DFT (r2SCAN) run on SrIn3 (Pm-3m, No. 221) finished: lowest Γ-point optical vibrational wavenumber = 54 cm^-1, maximum phonon frequency ω_max at the Gamma point (no NAC) = 140 cm^-1
DFT (r2SCAN) run on GdAg3 (I4/mmm) finished: calculated energy band gap = 0.0 eV